With DFT (r2SCAN), we obtain for RbHf₇Nb₂N₁₀ [R3̄m, No. 166] a share of the equilibrium shape on its main form of face of 68 %, a formation energy of a 5 nm particle of -1.516 eV per atom and a sphericity of the equilibrium shape of 0.65. With r²SCAN+rVV10, we obtain for Sc₃As₂S [Immm, No. 71] (remark: 100% if the elements aren't told apart) a share of the equilibrium shape on its main form of face of 67 %.